DFT results

Formula	Space group	experiment	Functional	Result
WPdPt6	P4/mmm	-	r²SCAN	shear modulus 92.5 GPa; Young modulus 249 GPa; Poisson's ratio (μ) 0.35; mass per unit volume 19.9 g cm⁻³; bulk modulus under hydrostatic loading 268 GPa; universal anisotropy index A^U 0.39
MgSnVF6	P-31c	-	r2SCAN+U	shear modulus 24.1 GPa; Young modulus 65.1 GPa; Poisson's ratio (μ) 0.35; mass per unit volume 4.03 g cm⁻³; bulk modulus under hydrostatic loading 70.5 GPa; universal anisotropy index A^U 0.96
KAl3Si	I4mm	-	r²SCAN	shear modulus 34.4 GPa; Young modulus 86 GPa
Ba2AgIrO6	Fm-3m	-	r²SCAN	shear modulus 35.3 GPa; Young modulus 95.2 GPa; Poisson's ratio (μ) 0.35; mass per unit volume 7.73 g cm⁻³; bulk modulus under hydrostatic loading 104 GPa; universal anisotropy index A^U 0.41
La2Zn3Ge	Pmm2	-	r²SCAN	shear modulus 32.1 GPa; Young modulus 83.0 GPa; Poisson's ratio (μ) 0.29; mass per unit volume 6.45 g cm⁻³; bulk modulus under hydrostatic loading 65.0 GPa; universal anisotropy index A^U 0.76
HfF4·3H2O	P21/c	-	r2SCAN+rVV10	shear modulus 14.4 GPa; Young modulus 37.7 GPa; Poisson's ratio (μ) 0.31; mass per unit volume 4.05 g cm⁻³; bulk modulus under hydrostatic loading 27.1 GPa; universal anisotropy index A^U 4.6
thiospinel CuNi2S4	-	-	r²SCAN	shear modulus 42 GPa; Young modulus 111 GPa
Ti2NbTe	P4/mmm	-	r²SCAN	shear modulus 68.6 GPa; Young modulus 176 GPa; Poisson's ratio (μ) 0.28; mass per unit volume 7.19 g cm⁻³; bulk modulus under hydrostatic loading 133 GPa; universal anisotropy index A^U 0.24
BaSbSe2F	P-1	-	r2SCAN+rVV10	shear modulus 14.8 GPa; Young modulus 37.5 GPa; Poisson's ratio (μ) 0.27; mass per unit volume 5.35 g cm⁻³; bulk modulus under hydrostatic loading 25.5 GPa; universal anisotropy index A^U 1.0
Y3Rh4B4C3	I4/mmm	-	r²SCAN	shear modulus 70.0 GPa; Young modulus 187 GPa; Poisson's ratio (μ) 0.34; mass per unit volume 7.00 g cm⁻³; bulk modulus under hydrostatic loading 192 GPa; universal anisotropy index A^U 0.98
M-neodymium orthotantalate	-	-	r²SCAN	shear modulus 67.7 GPa; Young modulus 176 GPa; Poisson's ratio (μ) 0.30; mass per unit volume 8.11 g cm⁻³; bulk modulus under hydrostatic loading 145 GPa; universal anisotropy index A^U 0.40
Cs3TcH8	I-42m	-	r²SCAN	shear modulus 8.8 GPa; Young modulus 23.3 GPa; Poisson's ratio (μ) 0.32; mass per unit volume 4.10 g cm⁻³; bulk modulus under hydrostatic loading 21.7 GPa; universal anisotropy index A^U 1.2
Fe6Ti4O15	P-1	-	r2SCAN+U	shear modulus 61 GPa; Young modulus 164 GPa
ZnBe2Te3	Cmc2_1	-	r²SCAN	shear modulus 35 GPa; Young modulus 88 GPa
V5O4(BO3)2	P2_12_12	-	r2SCAN+U	shear modulus 61.7 GPa; Young modulus 163 GPa; Poisson's ratio (μ) 0.32; mass per unit volume 4.19 g cm⁻³; bulk modulus under hydrostatic loading 148 GPa; universal anisotropy index A^U 1.4
Ca4CoN4	I4/m	-	r²SCAN	shear modulus 37 GPa; Young modulus 95 GPa
GdY6ScSi8O28	P1	-	r²SCAN	shear modulus 63 GPa; Young modulus 159 GPa
TbCuGe	P6_3mc	-	GGA-PBEsol	shear modulus 61 GPa; Young modulus 153 GPa
Y4InN5	R-3m	-	r²SCAN	shear modulus 108 GPa; Young modulus 268 GPa
ZnMn4Se8	F-43m	-	r²SCAN	shear modulus 23.4 GPa; Young modulus 60.8 GPa; Poisson's ratio (μ) 0.30; mass per unit volume 5.35 g cm⁻³; bulk modulus under hydrostatic loading 50.7 GPa; universal anisotropy index A^U 0.67
Y4ZnC2Bi	P-6m2	-	r²SCAN	shear modulus 43.3 GPa; Young modulus 110 GPa; Poisson's ratio (μ) 0.26; mass per unit volume 6.18 g cm⁻³; bulk modulus under hydrostatic loading 77.2 GPa; universal anisotropy index A^U 0.07
Ti3MnRh2Ga3	P-62m	-	r²SCAN	shear modulus 72.3 GPa; Young modulus 190 GPa; Poisson's ratio (μ) 0.32; mass per unit volume 7.86 g cm⁻³; bulk modulus under hydrostatic loading 170 GPa; universal anisotropy index A^U 0.25
OsO4	I-42m	OsO4 (monoclinic, C2/c): density = 5.1 g/cm³ (298 K)	r2SCAN+rVV10	shear modulus 11.1 GPa; Young modulus 27.1 GPa; Poisson's ratio (μ) 0.22; mass per unit volume 5.61 g cm⁻³; bulk modulus under hydrostatic loading 15.7 GPa; universal anisotropy index A^U 0.54
C10H12ClNO2	P-1	-	r2SCAN+rVV10	shear modulus 5.6 GPa; Young modulus 14.5 GPa; Poisson's ratio (μ) 0.30; mass per unit volume 1.46 g cm⁻³; bulk modulus under hydrostatic loading 11.0 GPa; universal anisotropy index A^U 3.4
MgMn7	Im-3m	-	r²SCAN	shear modulus 53 GPa; Young modulus 128 GPa
Mg2IrAl3	P6_3/mmc	-	r²SCAN	shear modulus 60.6 GPa; Young modulus 153 GPa; Poisson's ratio (μ) 0.26; mass per unit volume 5.36 g cm⁻³; bulk modulus under hydrostatic loading 107 GPa; universal anisotropy index A^U 0.14
Mg4PdPtGe2	P-6m2	-	r²SCAN	shear modulus 50.6 GPa; Young modulus 128 GPa; Poisson's ratio (μ) 0.27; mass per unit volume 6.38 g cm⁻³; bulk modulus under hydrostatic loading 88.5 GPa; universal anisotropy index A^U 0.33
YSc4S6	Cmcm	-	r²SCAN	shear modulus 50.9 GPa; Young modulus 128 GPa; Poisson's ratio (μ) 0.26; mass per unit volume 3.62 g cm⁻³; bulk modulus under hydrostatic loading 88.7 GPa; universal anisotropy index A^U 0.48
pyroxene NaMnGe2O6	-	-	r2SCAN+U	shear modulus 47.5 GPa; Young modulus 122 GPa; Poisson's ratio (μ) 0.28; mass per unit volume 4.56 g cm⁻³; bulk modulus under hydrostatic loading 86.1 GPa; universal anisotropy index A^U 1.4
Zr2Pd2GaSb	I-42d	-	r²SCAN	shear modulus 57.9 GPa; Young modulus 151 GPa; Poisson's ratio (μ) 0.31; mass per unit volume 7.94 g cm⁻³; bulk modulus under hydrostatic loading 130 GPa; universal anisotropy index A^U 0.21
Tm4Ir7Ge6	Im-3m	-	r²SCAN	shear modulus 110 GPa; Young modulus 274 GPa; Poisson's ratio (μ) 0.25; mass per unit volume 14.3 g cm⁻³; bulk modulus under hydrostatic loading 181 GPa; universal anisotropy index A^U 0.02
Ta2RhAu	Pmmm	-	r²SCAN	shear modulus 84.5 GPa; Young modulus 226 GPa; Poisson's ratio (μ) 0.34; mass per unit volume 16.8 g cm⁻³; bulk modulus under hydrostatic loading 234 GPa; universal anisotropy index A^U 3.4